| Crystal | Space group | Method | E<sub>ads</sub>(F) from r2SCAN [eV] |
|---|---|---|---|
| (001) Ni<sub>2</sub>IrPt<sub>2</sub> surface | P2/m | DFT (r2SCAN) | -0.23 |
| (10-11) AlB2-type TaB<sub>2</sub> surface | - | DFT (r2SCAN) | -1.168 |